r2SCAN+rVV10 run on orthorhombic Fr2CoSe2 in Ibam, No. 72 finished: c-axis electron effective mass = 2.2 m_e, effective electron mass in the a direction = 19 m_e, conduction-band effective mass along b = 23 m_e
r2SCAN+rVV10 run on tetragonal Rb2ThBr5Cl in I4mm, No. 107 finished: in-plane (ab) electron effective mass = 19 m_e, c-axis electron effective mass = 20 m_e
r2SCAN+rVV10 run on triclinic BaCu2SnSe3S in P1, No. 1 finished: conduction-band effective mass at 2° from the c axis = 0.17 m_e, effective mass mn* for electrons 19° away from [11−1] = 0.27 m_e, effective mass mn* for electrons 18° away from [1−10] = 0.53 m_e
r2SCAN+rVV10 run on C13H13AgN4O4S in P-1 finished: effective mass mn* for electrons 27° away from [1−10] = 31 m_e
r2SCAN+rVV10 run on tetragonal Rb2TcI4Br2 in I4/mmm, No. 139 finished: in-plane (ab) electron effective mass = 2.4 m_e, c-axis electron effective mass = 2.5 m_e
r2SCAN+rVV10 run on monoclinic CsScP2Se7 in C2, No. 5 finished: effective mass of conduction electrons along a direction inclined 3° to the reciprocal lattice vector a* = 0.32 m_e, conduction-band effective mass along b = 0.47 m_e, conduction-band effective mass at 3° from the c axis = 3.8 m_e
DFT-r2SCAN run on PbYAgF6 in P-31c finished: in-plane (ab) electron effective mass = 0.75 m_e, c-axis electron effective mass = 1.1 m_e
DFT-r2SCAN run on tetragonal Sr10MgRu4O20 in I4/m, No. 87 finished: in-plane (ab) electron effective mass = 3.0 m_e